Calculated properties

Within DFT-HSE06, monoclinic calcium copper fluoride (CaCu2F6) (C2/m) is found to have an electronic permittivity of 2.21, a refractive index of 1.49, a birefringence of 0.097, a reflectance below the gap of 0.038 and an electronic polarisability of 8.31 Å³ per formula unit.
The (Zn(Ga) + Zn(Ga)) complex in gallium(III) arsenide was studied in DFT-HSE06, where its binding energy (positive if they attract) (Fermi level at the valence band's top) equals -0.05 eV, its binding energy (positive if they attract) (Fermi level at mid-gap) equals -0.30 eV, its binding energy (positive if they attract) (Fermi level at the conduction band's bottom) equals -0.30 eV and its binding energy (positive if they attract) (between neutral defects) equals -0.05 eV.
Within DFT-r2SCAN, 99Ru Mössbauer spectroscopy of monoclinic Y-Ru-Pt compound Y4RuPt (C2/c) is found to have an isomer shift against Ru metal (Ru) of 0.18 mm/s, a quadrupole coupling (Ru) of -0.98 mm/s, a field gradient Vzz (Ru) of -12.7 ×10²¹ V/m² and a field gradient's asymmetry (Ru) of 0.39.
Within DFT-PBEsol, cubic Ta-Cu-In compound TaCu2In (Fm-3m) is found to have a lowest optical phonon at the zone centre (negative if imaginary) of 137.3 cm⁻¹.
tetragonal Fe-Ru compound Fe3Ru (P4/mmm) was studied in DFT-r2SCAN, where its permittivity at 633 nm (ε1) equals 0.10 and its permittivity at 633 nm (ε2) equals 26.
Within r2SCAN+rVV10, monoclinic cesium potassium thallium bromide (Cs3K2TlBr6) (C2/m) is found to have a mean electron effective mass of 0.74 m_e.
tetragonal Ca-Ta-V-Ir compound CaTaVIr2 (I-4m2) was studied in DFT-r2SCAN, where its volume equals 19 Å³/atom.
The point defect P(O) in glassy Ga40O60 (mean over sites, Fermi level at the valence band's top, against black P and O2 molecules) was studied in DFT-r2SCAN (remark: the same calculation in HSE06 failed its lab check; a learned potential made the glass), where its formation energy (charge +1) equals 3.11 eV, its formation energy (charge 0) equals 5.45 eV and its formation energy (charge -1) equals 7.04 eV.
Within DFT-r2SCAN, monoclinic Zr-Au-Al compound Zr2Au6Al (C2/m) is found to have an elastic constant (C46) of 4.5 GPa.
Within DFT-r2SCAN, olivine iron silicon sulfide is found to have a Curie Weiss temperature of -358 K.
Within r2SCAN+rVV10, glassy Ge27Si22Sb12Se39 (remark: a learned potential made the glass; this method failed its lab check; its conductivities tend to be low) is found to have a Allen-Feldman thermal conductivity (600 K) of 0.192 W/(m K).
hexagonal molybdenum gallium carbide (Mo3GaC2) (P6_3/mmc) was studied in DFT-r2SCAN, where its formation energy equals -0.1 eV/atom.
tetragonal Ti-Mo-Pt compound Ti2MoPt (P4/mmm) was studied in DFT-r2SCAN, where its density of states within about 0.2 eV of the Fermi level equals 0.667 states/eV per atom and its mean Fermi velocity equals 3.550 10⁵ m/s.
trigonal HfGe2N4 (P-3m1) was studied in DFT-r2SCAN, where its density equals 7.42 g/cm³, its energy above competing phases equals 68 meV/atom and its cohesive energy equals 5.42 eV/atom.
C6H22N4O16P4Zn4 (P-1) was studied in r2SCAN+rVV10, where its elastic constant (C44) equals 24.7 GPa, its elastic constant (C55) equals 22.3 GPa, its elastic constant (C66) equals 23.5 GPa, its elastic constant (C14) equals 5.9 GPa, its elastic constant (C15) equals 6.1 GPa and its elastic constant (C16) equals 1.6 GPa.
Within DFT-r2SCAN, Na4Cr2O8·3H2O (Fdd2) is found to have a mean electron effective mass of 21.00 m_e.
Within DFT-r2SCAN, monoclinic La-Pt-Au compound La3Pt4Au2 (C2/m) is found to have an electrons per atom (filled shells, La 5d) of 2.0, a band centre from the Fermi level (filled shells, La 5d) of -3.12 eV, an electrons per atom (filled shells, La 4f) of 0.2, a band centre from the Fermi level (filled shells, La 4f) of -2.40 eV, an electrons per atom (filled shells, Pt 5d) of 9.0 and a band centre from the Fermi level (filled shells, Pt 5d) of -2.97 eV.
tetragonal zinc indium telluride (I-4) was studied in DFT-PBEsol, where its mean surface energy of the equilibrium shape equals 0.39 J/m², its flatness of the equilibrium shape equals 1, its elongation of the equilibrium shape equals 1.04, its sphericity of the equilibrium shape equals 0.92 and its formation energy of a 5 nm particle equals -0.218 eV per atom.
WP2 (C2/m) was studied in DFT-r2SCAN, where its mean Bader basin volume (W) equals 13.1 Å³ and its mean Bader basin volume (P) equals 15.5 Å³.
Within DFT-r2SCAN, monoclinic scandium copper silicide (ScCuSi3) (P2/m) is found to have an elastic constant (C46) of 4.4 GPa.
Within DFT-r2SCAN, tetragonal Mg-Co-Pt compound MgCoPt2 (P4/mmm) is found to have an electrons per atom (filled shells, Co 3d) of 7.6, a band centre from the Fermi level (filled shells, Co 3d) of -2.69 eV, an electrons per atom (filled shells, Pt 5d) of 9.2 and a band centre from the Fermi level (filled shells, Pt 5d) of -3.49 eV.
tetragonal Mg-Mn-Au compound Mg4MnAu5 (P4/mmm) was studied in DFT-r2SCAN, where its states at the Fermi level equals 0.29 per eV per atom.
tetragonal Zr-Ta-Al compound Zr2TaAl (P4/mmm) was studied in DFT-r2SCAN, where its electrons per atom (filled shells, Zr 4d) equals 3.1, its band centre from the Fermi level (filled shells, Zr 4d) equals -1.52 eV, its electrons per atom (filled shells, Ta 5d) equals 4.0, its band centre from the Fermi level (filled shells, Ta 5d) equals -1.19 eV, its electrons per atom (filled shells, Al 3p) equals 2.3 and its band centre from the Fermi level (filled shells, Al 3p) equals -2.16 eV.
Holes in InAlSb2 (I-42d) was studied in r2SCAN + SOC (remark: The undoped crystal's own electrons and holes change the coefficient by 10 μV/K or more up to 10¹⁸ per cm³ at 900 K, and the second set's often at heavier doping and lower temperature too. Those values hang on the gap, and on giving electrons and holes the same relaxation time. r2SCAN usually makes a gap too narrow. HSE06 gives these bands a gap of 1.15 eV), where its highest power factor over relaxation time (300 K) equals 4.9 ×10¹⁰ W/(m K² s), its highest power factor over relaxation time (600 K) equals 15 ×10¹⁰ W/(m K² s) and its highest power factor over relaxation time (900 K) equals 32 ×10¹⁰ W/(m K² s).